DFT results

We ran r2SCAN+U on cochromite (CoCr2O4) and found that its net magnetic moment is 3.00 μB per formula unit.

We ran r2SCAN meta-GGA on VNiC (space group P-3) (remark: the magnetic order is undecided) and found that its net magnetic moment is 0.62 μB per formula unit.

When NiSi3Y (space group Cmmm) is calculated with GGA-PBE, the net magnetic moment is 0.00 μB per formula unit.

When NpH3CPO5 (space group P-1) is calculated with r2SCAN+rVV10, the net magnetic moment is 0.00 μB per formula unit.